First-principles data

Formula; Symmetry; System; Method; Result
potassium barium neptunium oxide (K4BaNp3O12); Im-3m; -; r2SCAN+U; magnetic moment 0.0 μB/atom
SrRu2GeN; Cmcm; -; DFT (r2SCAN); "states at the Fermi level per eV per atom of its element (Sr 4d) 0.30; states at the Fermi level per eV per atom of its element (Ru 4d) 0.88; states at the Fermi level per eV per atom of its element (Ge 4s) 0.037; states at the Fermi level per eV per atom of its element (Ge 4p) 0.21; states at the Fermi level per eV per atom of its element (N 2p) 0.23"
zirconium tantalum gallium carbide (ZrTaGaC); P-6m2; -; PET-OMat-S (machine-learned potential); formation energy -0.6 eV/atom
Sr2PN3; Cmce; electrons; r2SCAN + spin-orbit coupling; "highest power factor over relaxation time (300 K) 7.6 ×10¹⁰ W/(m K² s); highest power factor over relaxation time (600 K) 23 ×10¹⁰ W/(m K² s); highest power factor over relaxation time (900 K) 39 ×10¹⁰ W/(m K² s)"